Q: What does DFT-r2SCAN give for Nb14S5 (Pnma)?
A: The bulk elastic modulus is 196 GPa.

Task: estimate the PBEsol+SOC result for the Ga_Fe defect in LiLa₂FeO₆ (R-3) (1 out of 4) (remark: not the ground state).
Answer: total magnetization of the cell 7.052 μB, largest local magnetic moment (spin contribution) 2.287 μB and max. abs. orbital moment on a single atom 0.001 μB

Task: estimate the DFT-HSE06 result for the (001) surface of La₁₁Y₅O₂₄ (C2) (LaO₂-terminated, with La₂O beneath, from the bulk band edges).
Answer: valence band maximum below the vacuum level 4.76 eV

Task: estimate the DFT-r2SCAN result for Zr₃InN (C2/m).
Answer: volume 18.9 Å³ per atom

Task: estimate the DFT-r2SCAN result for Ba₆Co₂₅S₂₇ (P-1).
Answer: modulus of rigidity (G) 31.5 GPa, Young's modulus (Y) 77.9 GPa, negative ratio of transverse to axial strain 0.24, density 4.98 g/cm^3, incompressibility K 49.5 GPa and universal anisotropy index A^U 0.16

Task: estimate the DFT-r2SCAN result for Ca3Cu3Zn (C2/m).
Answer: imaginary part of the interband dielectric function at 0.5 eV 106, imaginary part of the interband dielectric function at 0.75 eV 52, imaginary part of the interband dielectric function at 1 eV 30, imaginary part of the interband dielectric function at 1.25 eV 20, imaginary part of the interband dielectric function at 1.5 eV 16 and imaginary part of the interband dielectric function at 2 eV 10

Q: What does r2SCAN+U give for Cr2P3TeO12 (Cc)?
A: The electric field gradient Vzz at Te is -101 ×10²¹ V/m² and the EFG asymmetry parameter η at the Te site is 0.10.

Task: estimate the DFT-r2SCAN result for LaScGe2O7 (C2).
Answer: frequency of the highest polar LO mode 862 1/cm

Q: What does DFT-r2SCAN give for HoCo2B2 (I4/mmm)?
A: The lowest Drude plasma frequency in any crystal direction is 3.99 eV, the largest plasma energy ħω_p along any direction is 5.32 eV, the RMS Fermi velocity vF,rms is 5.60 10⁵ m/s, the ρ0λ is 14.1 10⁻¹⁶ Ω m², the minimum ρλ over the transport axes is 9.7 10⁻¹⁶ Ω m² and the ρ0λ along the worst transport axis is 18.1 10⁻¹⁶ Ω m².

Q: What does DFT-r2SCAN give for MgPd2In (Cmcm)?
A: The Mg–Pd nearest-neighbor distance is 2.74 Å and the Pd–In nearest-neighbor distance is 2.76 Å.

Task: estimate the DFT-r2SCAN result for La₂Ru₅B₄ (Fmmm).
Answer: electric field gradient Vzz at La -22.1 ×10²¹ V/m², EFG asymmetry parameter η at the La site 0.82, magnitude of the La quadrupole coupling constant 110 MHz, max. NQR freq. (La) 21.9 MHz, electric field gradient Vzz at B 0.85 ×10²¹ V/m² and EFG asymmetry parameter η at the B site 0.30

Q: What does DFT-r2SCAN give for N in place of Si at the interface of NiSi2(110) on Si(110) (0.8×10¹⁴ per cm²) (remark: another sort of site lies lower; an idealized interface; this method failed its lab check)?
A: The energy change on moving the impurity from bulk silicon to the interface is -1.27 eV, the dopant energy at the interface relative to that in bulk NiSi₂ is -1.30 eV and the change in the conduction-band Schottky barrier with dopant segregation (doped − undoped) is 0.10 eV.

Task: estimate the DFT-r2SCAN result for Sc2NiPtC (P4/mmm).
Answer: average net Bader charge per Sc atom 1.71 e, average net Bader charge per Ni atom 0.00 e, average net Bader charge per Pt atom -1.76 e and average net Bader charge per C atom -1.65 e

Task: estimate the DFT-r2SCAN result for CaZn2TeO6 (R3).
Answer: electron Fröhlich parameter αe 1.84, polaronic binding energy of a conduction electron 106 meV, effective mass of the electron polaron 0.48 m₀, Fröhlich electron-phonon coupling parameter for holes 6.99 and average ħω_LO 56 meV

Q: What does DFT-r2SCAN give for Li₃RhH₄ (Cmcm)?
A: The average ħω_LO is 49 meV.

Q: What does DFT-r2SCAN give for NaLi₄F₆ (Cmcm)?
A: The average Bader volume per Na atom is 7.4 Å^3, the average Bader volume per Li atom is 2.8 Å^3 and the average Bader volume per F atom is 13.7 Å^3.